Calculated properties

intermetallic MnIrGa (#107) was studied in PET-OMat-S (machine-learned potential) (remark: not the ground state), where its lowest ω_opt(Γ) (< 0 if imaginary) equals 118.8 cm^-1.
CuBe2GaS4 (copper beryllium gallium sulfide) (#121) was studied in DFT-r2SCAN, where its highest LO frequency of the IR-active modes equals 609 cm^-1.
Within DFT-r2SCAN, ordered Hf0.25Zr0.5Ti0.25N (#10) is found to have a number of electrons in occupied 2p states per N atom of 4.2 and a centroid of the occupied N 2p PDOS (E_F = 0) of -5.45 eV.
Within DFT-r2SCAN, K3AgHf3S8 (potassium silver hafnium sulfide) (#166) is found to have an in-plane electron effective mass m*_ab of 0.59 m_0 and a conduction-band effective mass along c of 2.1 m_0.
Within HSE06 + SOC, p-type transport in AgMg2InTe4 (silver magnesium indium telluride) (#121) is found to have a Seebeck coefficient at 600 K and a carrier concentration of 1e+18 cm⁻³ of 598 μV K⁻¹, a Seebeck coefficient at 600 K and a carrier concentration of 1e+19 cm⁻³ of 400 μV K⁻¹, a Seebeck coefficient at 600 K and a carrier concentration of 1e+20 cm⁻³ of 212 μV K⁻¹ and a Seebeck coefficient at 600 K and a carrier concentration of 1e+21 cm⁻³ of 76 μV K⁻¹.
P-Ti3AlC was studied in HSEsol, where its cell volume per atom equals 14 A^3/atom.
ordered CuIn0.5Al0.5Te2 (#82) was studied in HSE12, where its computed bandgap equals 1.9 eV.
Within DFT-r2SCAN, intermetallic Zr2V3Fe (#166) is found to have a real dielectric function ε_1(633 nm) of -5.9 and an absorptive part ε_2 of the complex permittivity for 633 nm light of 32.
KOsO4 (potassium osmium oxide) (#88) was studied in DFT-r2SCAN, where its cohesion energy calculated with SO coupling equals 4.74 eV per atom.
Within PET-OMat-S (machine-learned potential), Hg2Mg2S3Te (P4mm) is found to have a cell volume per atom of 23 A^3/atom.
Ge2P2S6 (#7) (calculated at 300 K) was studied in r2SCAN+rVV10, where its median group velocity v_g of the heat carriers in the most thermally resistive direction equals 1.6 km s⁻¹ and its τ_median of heat carriers along the axis of smallest κ equals 14 ps.
K3TaSe4 (potassium tantalum selenide) (#62) was studied in r2SCAN+rVV10, where its density-of-states mass of conduction electrons equals 2.9 m_0, its effective density of states for electrons at T = 300 K equals 1.2e+20 cm⁻³, its energy distance from the lowest conduction band to the next equals 0.00 eV, its hole effective mass equals 1.9 m_0, its m*_DOS,h equals 1.7 m_0 and its valence band effective density of states N_v at 300 K equals 5.8e+19 cm⁻³.